Simulation summary

| Formula | Space group | Method | Unit-cell volume [Å³] | Number of atoms in the cell | Volume per atom [Å³] |
|---|---|---|---|---|---|
| tetragonal V3Mo2Pd | P4/mmm, tetragonal | r²SCAN | 86.52 | 6 | 14.42 |